DFT results

Pt2ZnGa2 (P4/mbm) was studied in HSE06, where its density of states within about 0.2 eV of the Fermi level equals 0.154 states/eV per atom.
Within MS0, CaZrPd2 (P4/mmm) is found to have a density of states within about 0.2 eV of the Fermi level of 0.595 states/eV per atom.
rhombohedral ZrTi2NbN4 (R3m) (at the lattice parameters of ZrTi2VN4) was studied in SOGGA, where its density of states within about 0.2 eV of the Fermi level equals 0.374 states/eV per atom.
TiTaNiAl5 (P4/mmm) was studied in HSE06, where its density of states within about 0.2 eV of the Fermi level equals 0.414 states/eV per atom, its spin polarisation near the Fermi level equals -14.71 % and its largest spin moment on one atom equals 1.076 μB.
Within rev-vdW-DF2, orthorhombic MgIr2Al2 (Pmmn) is found to have a density of states within about 0.2 eV of the Fermi level of 0.284 states/eV per atom.
InB4N2As3 (R3m) (on the lattice of InB4N2P3) was studied in optB88-vdW, where its density of states within about 0.2 eV of the Fermi level equals 0.129 states/eV per atom.
The (010) surface of Sr2Cu (C2/m) (4.3 Å film) was studied in HSE06 (remark: doubtful), where its density of states within about 0.2 eV of the Fermi level equals 0.610 states/eV per atom.
Within r2SCAN, orthorhombic Cu2SnS3 (Imm2) (under biaxial strain of -2% in the (001) plane) is found to have a density of states within about 0.2 eV of the Fermi level of 0.036 states/eV per atom, an energy relative to the unstrained cell of 4.287 meV/atom and a mean in-plane stress, positive in tension of -1.749 GPa.
the (0001) hexagonal TaNi3 surface (P63/mmc) (8.5-Å-thick slab) was studied in optB86b-vdW, where its density of states within about 0.2 eV of the Fermi level equals 0.669 states/eV per atom.
Within BEEF-vdW, tetragonal Ti2WCr3 (P4/mmm) is found to have a density of states within about 0.2 eV of the Fermi level of 1.167 states/eV per atom, a spin polarisation near the Fermi level of -29.85 % and a largest spin moment on one atom of 1.419 μB.
Within PBEsol, AlRuAs (P4/nmm) (on the lattice of MgRuAs) is found to have a density of states within about 0.2 eV of the Fermi level of 0.246 states/eV per atom, a Drude plasma energy (mean over directions) of 2.655 eV, a Drude plasma energy (in the basal plane) of 2.124 eV, a Drude plasma energy (along c) of 3.482 eV, a resistivity times mean free path, ρλ (mean over directions) of 39.68 10⁻¹⁶ Ω m² and a resistivity times mean free path, ρλ (in the basal plane) of 53.81 10⁻¹⁶ Ω m².
Within HSE06, monoclinic OsTlOCl4 (C2/m) (under biaxial strain of +2% in the (100) plane) is found to have a density of states within about 0.2 eV of the Fermi level of 0.308 states/eV per atom.
Ni3Zn2Al (Cmmm) was studied in r2SCAN, where its density of states within about 0.2 eV of the Fermi level equals 0.431 states/eV per atom.
Within HSE03, tetragonal Ni4Zn3Al (I4/mmm) (at 2.5 GPa) is found to have a density of states within about 0.2 eV of the Fermi level of 0.296 states/eV per atom.
monoclinic SnWSSe3 (Pm) was studied in rVV10, where its density of states within about 0.2 eV of the Fermi level equals 0.247 states/eV per atom.
orthorhombic Hf2Ta2CN3 (Cmmm) was studied in LDA, where its density of states within about 0.2 eV of the Fermi level equals 0.314 states/eV per atom.
Within revTPSS, tetragonal MoNi4 (I4/m) (under biaxial strain of -1.5% in the (001) plane) is found to have a density of states within about 0.2 eV of the Fermi level of 1.060 states/eV per atom.
Within OFR2, trigonal ZrTaSe2Te2 (P-3m1) (at 0.5 GPa) is found to have a density of states within about 0.2 eV of the Fermi level of 0.478 states/eV per atom.
Within PBEsol, La4InTe2S (I4/mmm) is found to have a density of states within about 0.2 eV of the Fermi level of 0.458 states/eV per atom.
monoclinic LaYFe2CGe2 (Cm) was studied in optB88-vdW, where its density of states within about 0.2 eV of the Fermi level equals 0.549 states/eV per atom.
Within LDA, B19 MoIr (Pmma) (under biaxial strain of -1% in the (001) plane) is found to have a density of states within about 0.2 eV of the Fermi level of 0.677 states/eV per atom and a mean Fermi velocity of 5.690 10⁵ m/s.
Within r2SCAN+SOC, monoclinic PbO2 (C2/m) (at 12 GPa) is found to have a density of states within about 0.2 eV of the Fermi level of 0.163 states/eV per atom.
orthorhombic Ba2Au3Ge (Pmm2) was studied in BLYP, where its density of states within about 0.2 eV of the Fermi level equals 0.511 states/eV per atom.
hexagonal ZrGe2 (P6/mmm) was studied in OFR2, where its density of states within about 0.2 eV of the Fermi level equals 0.546 states/eV per atom, its mean Fermi velocity equals 6.536 10⁵ m/s and its energy relative to the P6222 structure equals 430.8 meV/atom.
Within rVV10, orthorhombic Cu5Ga (Cmmm) (under biaxial strain of +2% in the (001) plane) is found to have a density of states within about 0.2 eV of the Fermi level of 0.326 states/eV per atom.
Within HSE06, delta-AuSn (P63/mmc) (uniaxial [0001] strain of +1%) is found to have a density of states within about 0.2 eV of the Fermi level of 0.329 states/eV per atom, a mean Fermi velocity of 11.37 10⁵ m/s, an energy relative to the unstrained cell of 0.762 meV/atom and a uniaxial stress, positive in tension of 1.243 GPa.
Rh3NiAl6 (Amm2) (at 8 GPa) was studied in BEEF-vdW, where its density of states within about 0.2 eV of the Fermi level equals 0.435 states/eV per atom.
Within PBEsol, the (10-10) trigonal HgBi2 surface (P-3m1) (11.7-Å-thick slab) is found to have a density of states within about 0.2 eV of the Fermi level of 0.448 states/eV per atom.
Within PBEsol, the (010) orthorhombic Ti2TaAl3 surface (Cmmm) (17.8-Å-thick slab) is found to have a density of states within about 0.2 eV of the Fermi level of 0.732 states/eV per atom.
Within r2SCAN, the (010) monoclinic Sc2VC2 surface (C2/c) (19.3-Å-thick slab) is found to have a density of states within about 0.2 eV of the Fermi level of 0.595 states/eV per atom.
NiCu2Sn4 (C2/m) was studied in PBEsol, where its density of states within about 0.2 eV of the Fermi level equals 0.350 states/eV per atom, its shear modulus (Hill average) equals 39.04 GPa, its Young's modulus (Hill average) equals 102.8 GPa, its Poisson's ratio (Hill average) equals 0.317, its longitudinal speed of sound in a polycrystal equals 4.157 km/s and its transverse speed of sound in a polycrystal equals 2.152 km/s.
Within HSE06, tetragonal RuRh2Al3 (P4/mmm) is found to have a density of states within about 0.2 eV of the Fermi level of 0.175 states/eV per atom, a shear modulus (Hill average) of 128.4 GPa, a Young's modulus (Hill average) of 322.5 GPa, an elastic constant C11 of 401.2 GPa, an elastic constant C12 of 126.0 GPa and an elastic constant C13 of 128.3 GPa.